r2SCAN+rVV10 with HSE06 band edges predicts that scandium(III) telluride (Sc2Te3) (space group No. 70) has a p-type Fermi-level pinning energy relative to the valence band maximum of -0.33 eV and an n-type doping limit below the CBM of -0.63 eV.
r2SCAN with HSE06 band edges gives 2H-CuAlO2 (space group P63/mmc) a p-type Fermi-level pinning energy relative to the valence band maximum of -1.48 eV and an n-type doping limit below the CBM of 1.32 eV.
r2SCAN with HSE06 band edges predicts that Sr2ScGaO5 (space group Ima2) has a p-type Fermi-level pinning energy relative to the valence band maximum of 0.59 eV and an n-type doping limit below the CBM of 0.69 eV.
r2SCAN with HSE06 band edges predicts that SrTe3O8 (space group No. 84) has a p-type Fermi-level pinning energy relative to the valence band maximum of 1.12 eV and an n-type doping limit below the CBM of 1.61 eV.
r2SCAN+rVV10 with HSE06 band edges gives α-lead(II) oxide a p-type Fermi-level pinning energy relative to the valence band maximum of 0.04 eV and an n-type doping limit below the CBM of -0.58 eV.
r2SCAN with HSE06 band edges predicts that Cu2CdSiTe2S2 (space group Fmm2) has a p-type Fermi-level pinning energy relative to the valence band maximum of -0.24 eV and an n-type doping limit below the CBM of 0.65 eV.
r2SCAN+rVV10 with HSE06 band edges gives zirconium nitride bromide (ZrNBr) (space group No. 166) a p-type Fermi-level pinning energy relative to the valence band maximum of 0.32 eV and an n-type doping limit below the CBM of -1.30 eV.
r2SCAN+rVV10 with HSE06 band edges gives CuCdAlTe3 (space group No. 8) a p-type Fermi-level pinning energy relative to the valence band maximum of -0.10 eV and an n-type doping limit below the CBM of 0.81 eV.
r2SCAN+rVV10 with HSE06 band edges gives K3AlP2 (space group No. 2) (remark: only lower bounds) a p-type Fermi-level pinning energy relative to the valence band maximum of 0.00 eV and an n-type doping limit below the CBM of -0.07 eV.